| Compound | Space group | Functional | Electrical conductivity per relaxation time σ/τ of the undoped material at 900 K [×10¹⁸ per Ω m s] |
|---|---|---|---|
| Zn2TiO4 (zinc orthotitanate) | Imma | r2SCAN + SOC | 5.9e-05 |
| LaTiO2N (lanthanum titanium oxynitride) | I212121 | r2SCAN + SOC | 0.00088 |